Computed values

CuAu-type In0.5Ga0.5P, Ga interstitial (Ga_i) | HSE06 (remark: further charges may be stable) | transition level above valence band (+3/+2) 0.41 eV | transition level below conduction band (+3/+2) 1.35 eV | transition level above valence band (+2/+1) 0.62 eV | transition level below conduction band (+2/+1) 1.14 eV | transition level above valence band (+1/0) 1.75 eV | transition level below conduction band (+1/0) 0.01 eV
cotunnite HfO2 (Pnma), interstitial H | HSE06 | transition level above valence band (+1/-1) 3.92 eV | transition level below conduction band (+1/-1) 1.06 eV
La2S3 (lanthanum sulfide) (Pnma, No. 62), Sm substituting for La (Sm_La), site 4c at 0.26 0.25 0.96 | HSE06 (remark: further charges may be stable; 4f levels left out) | transition level above valence band (+2/0) 0.08 eV | transition level below conduction band (+2/0) 1.65 eV
Ru2HfSi (ruthenium hafnium silicide) (Fm-3m, No. 225), As substituting for Si (As_Si) | DD-RSH-CAM (remark: further charges may be stable) | transition level above valence band (+1/0) 0.64 eV | transition level below conduction band (+1/0) 0.00 eV